We ran r2SCAN meta-GGA on Al3B28 (space group P1) and found that its E_above_hull is 0.0 meV per atom, its cohesive energy is 5.98 eV/atom, its density of states at the Fermi level is 0.04 per eV per atom, its unrenormalized Sommerfeld coefficient γ0 is 2.5 mJ/(mol K²) and its density is 2.62 g cm⁻³.